InPdCa (Pnma), single nickel impurity atom by DFT (r2SCAN) (remark: it replaces Pd) -> heat of solution ΔH_sol at the solubility limit 0.15 eV, ΔV on adding the solute -4.9 Å³ per solute atom
VIn₂NaF₆ (R3̄m) by r²SCAN+U -> formation energy from the elements -2.6 eV atom⁻¹
Ti₅Si₂C₃ MAX phase by DFT (r2SCAN) -> net magnetic moment μ 0.0 μ_B/atom
Cu₂BiS₃ (Fdd2) by DFT (r2SCAN) -> compression modulus 57 GPa
RuMnAs (P6̄2m), XPS As 3d signal, reference: arsenic, in space group 166 by DFT (r2SCAN) -> binding energy below the Fermi energy 41.40 eV, ΔBE -0.30 eV, core-level binding energy shift due to initial-state effects -0.27 eV, final-state contribution to the core-level shift -0.03 eV
Ga₂Zn₂Ca (I4/mmm) by DFT (r2SCAN) -> ρλ figure of merit along the worst transport axis 13.3 ×10⁻¹⁶ Ω m²
YScZr2As4 (P2/m) by DFT (r2SCAN) -> formation energy from the elements -1.5 eV atom⁻¹
Rh₃CaC (Pm3̄m) by r²SCAN + SOC -> orbital moment μL of Rh for spins parallel to the a axis 0.006 μ_B
NbTaVC₃ (P3̄m1), on the lattice of TiTaNbC3 by DFT (LDA) -> D(E) averaged from about 0.4 eV below to about 0.4 eV above EF 0.425 states/eV per atom
Ga₃MgCa (100) (I4̄m2), 4.2 Å film by DFT (r2SCAN) -> mean NN distance 2.686 Å, film thickness (nucleus to nucleus) 3.503 Å, shortest nearest-neighbor distance 2.522 Å
LaHICl (P63mc) by r²SCAN+rVV10 -> electric field gradient Vzz at Cl -0.31 ×10²¹ V/m², chlorine electric field gradient (EFG) asymmetry parameter 0.00, modulus of the chlorine nuclear quadrupole coupling e²Qq/h 0.603 MHz, highest-frequency Cl NQR line 0.301 MHz
Sr₃Ba₅ (Pmm2) by DFT (r2SCAN) -> formation energy from the elements -0.1 eV atom⁻¹